With DFT (LDA), we obtain for NiAs-type CrAs (P63/mmc) a cell volume V of 60.01 Å³ and a number of atoms in the cell of 4.
Calculations on trigonal Sn6MgBa2 (No. 164) with r2SCAN+D3(BJ)-ATM yield a cell volume V (Z = 1) of 268.7 Å³.
With DFT-r2SCAN, we obtain for orthorhombic Bi2SnCaO8 (No. 65) a cell volume V (24 atoms) of 327.8 Å³.
Calculations on trigonal WTiZr2S8 (No. 164) with rev-vdW-DF2 yield a cell volume V of 241.9 Å³ and a number of formula units Z of 1.
With DFT-r2SCAN, we obtain for tetragonal Al8Fe4Er (No. 139) a cell volume V of 376.5 Å³ and a number of formula units Z of 2.
With DFT-r2SCAN, we obtain for Rb3NaEr2(IO3)F9 (R3m) a cell volume V (hexagonal axes, 57 atoms) of 1006 Å³.
With DFT-HSE06, we obtain for cubic FeMn2Si (No. 216) (remark: not the ground state; doubtful) a cell volume V of 223.8 Å³ and a number of atoms in the cell of 16.
With r2SCAN+rVV10, we obtain for orthorhombic PrBO3 (No. 62) a cell volume V of 237.6 Å³, a number of formula units Z of 4 and a volume per atom of 11.88 Å³.
With PBE0, we obtain for orthorhombic Sn2BaS5 (No. 56) a cell volume V (Z = 4) of 834.2 Å³.
Calculations on cubic NiS (No. 216) with DFT (LDA) yield a cell volume V (Z = 4) of 120.1 Å³.
Calculations on orthorhombic MgGeAs2 (No. 33) with HISS yield a cell volume V (16 atoms) of 390.7 Å³.
With r2SCAN+D3(BJ)-ATM, we obtain for tetragonal GaTiZr2 (No. 123) a cell volume V of 75.34 Å³, a number of atoms in the cell of 4 and a volume per atom of 18.83 Å³.
With r2SCAN+rVV10, we obtain for rhombohedral Y2Se3 (No. 166) a cell volume V (hexagonal axes, 15 atoms) of 425.4 Å³.
Calculations on monoclinic TaScO4 (No. 14) with DFT-PBE yield a cell volume V of 288.2 Å³ and a number of atoms in the cell of 24.
Calculations on trigonal Mg6S2Se3Te (No. 156) with PET-MAD-S 1.6 (machine-learned potential) yield a cell volume V of 314.3 Å³ and a number of atoms in the cell of 12.
Calculations on tetragonal Ti2N2O (No. 139) with OFR2 yield a cell volume V of 140.4 Å³ and a number of formula units Z of 2.